DFT results

## RbICl6 (R-3m)
DFT (PBEsol) results
conventional cell volume (hexagonal axes, Z = 3): 727.3 Å³
volume per atom: 30.30 Å³

## NbZr5 (P-62m)
DFT (r2SCAN) results
cell volume V (6 atoms): 135.1 Å³

## Pb2AgBr5 (C2/c)
DFT (r2SCAN) results
unit cell volume (Z = 4): 953.7 Å³
volume per atom: 29.80 Å³

## Sn2Hf6Ge (P-62m)
TM results
cell volume: 186.3 Å³
number of atoms in the cell: 9
volume per atom: 20.70 Å³

## FrZnF3 (Pm-3m)
DFT (r2SCAN) results
unit cell volume (Z = 1): 78.20 Å³

## Pb3Ag (Fm-3m)
SevenNet-l3i5 (machine-learned potential) results
cell volume V (16 atoms): 454.8 Å³

## antiperovskite PtMn3N (Pm-3m)
DFT (r2SCAN) results
cell volume (5 atoms): 63.50 Å³
volume per atom: 12.70 Å³

## MoMgF6 (C2/m)
vdW-DF-C09 results
cell volume (Z = 2): 203.0 Å³

## Bi3ScBa3 (P2_1/c)
r2SCAN+rVV10 results
unit-cell volume: 1184 Å³
number of atoms in the cell: 28

## TaGe2 (I4/mmm)
DFT (PBEsol) results
unit cell volume (Z = 2): 95.23 Å³

## Al3ZrHfSc (Imm2)
DFT (PBEsol) results
cell volume V: 446.5 Å³
number of atoms in the cell: 24

## LaLi3As2 (P-3m1)
hybrid DFT (HSE06) results
conventional cell volume (6 atoms): 114.5 Å³
volume per atom: 19.09 Å³

## Ge5C3 (P3m1)
PET-OMat-S (machine-learned potential) results
cell volume V: 122.6 Å³
number of formula units Z: 1
volume per atom: 15.32 Å³

## Ti3Ag (Pm-3m)
EAM (force field) results
unit cell volume (4 atoms): 71.96 Å³
volume per atom: 17.99 Å³

## Ti3SbN (Pm-3m)
DFT (r2SCAN) results
unit-cell volume: 74.20 Å³
number of formula units Z: 1
volume per atom: 14.84 Å³

## NbTiO4 (I-4m2)
AM05 results
unit-cell volume (12 atoms): 148.7 Å³
volume per atom: 12.39 Å³